Computed values

| Formula | Symmetry | Theory | Result |
|---|---|---|---|
| TaCd2N3 | Cmc21, #36 | DFT-r2SCAN | unit cell volume (Z = 4) 368.9 Å³; volume per atom 15.37 Å³ |
| Sr2SnO4 | Fddd | SG4 | unit cell volume (Z = 8) 977.5 Å³; volume per atom 17.45 Å³ |
| Sn6CuAu5 | P-3m1, #164 | DFT-r2SCAN | unit cell volume 266.4 Å³; number of atoms in the cell 12 |
| AlGaAg2S4 | Fmm2, #42 | SevenNet-l3i5+D3(BJ) (machine-learned potential) | unit cell volume (32 atoms) 674.7 Å³ |
| Al2GaN3 | P-3m1, #164 | DFT-r2SCAN | unit cell volume 51.71 Å³; number of atoms in the cell 6 |
| Al2CuZnAg4 | Cmmm, #65 | DFT-HSE06 | unit cell volume (Z = 2) 252.3 Å³ |
| Al3Rh | Pm-3m, #221 | PET-MAD-S 1.6 (machine-learned potential) | unit cell volume (Z = 1) 56.06 Å³ |
| CaPt2ZnGe | P4/nmm | DFT-HSE06 | unit cell volume (Z = 2) 185.9 Å³ |
| Cd5Te4Se | I-4, #82 | r2SCAN+rVV10 | unit cell volume 664.8 Å³; number of formula units Z 2 |
| PbCsBrCl2 | P4/mmm, #123 | PET-MAD-S 1.6 (machine-learned potential) | unit cell volume 191.6 Å³; number of formula units Z 1; volume per atom 38.32 Å³ |
| SrPtSb-type PtBaAs | - | DFT-r2SCAN | unit cell volume 78.17 Å³; number of atoms in the cell 3; volume per atom 26.06 Å³ |
| PbSnSeTe | R3m | PET-OMAD-S (machine-learned potential) | unit cell volume (hexagonal axes, 12 atoms) 356.7 Å³ |
| Ruddlesden–Popper Sr3Ti2O7 | I4/mmm | DFT-PBEsol | unit cell volume 306.5 Å³; number of atoms in the cell 24 |
| Ni3PdFe2Mn2 | P4/mmm, #123 | DFT-PBEsol | unit cell volume (Z = 1) 94.94 Å³ |
| ordered LaSe1.5S0.5 | Imm2, #44 | DFT-r2SCAN | unit cell volume 349.9 Å³; number of atoms in the cell 12 |
| Ga2SrSe4 | P4/nbm, #125 | DFT-r2SCAN | unit cell volume 379.0 Å³; number of formula units Z 2 |